Computed values

K3Bi2NpTe6 (C2/m); r²SCAN+rVV10 shifted to the HSE06 gap; refractive index at 589 nm (perpendicular to the ab plane) 2.92; refractive index at 589 nm (along b) 3.34; refractive index at 589 nm (along a) 3.34
KC4N3 (P-1); r²SCAN shifted to the HSE06 gap; refractive index at 589 nm (at 24° from a) 1.40; refractive index at 589 nm (at 37° from c) 1.77; refractive index at 589 nm (at 12° from b) 1.80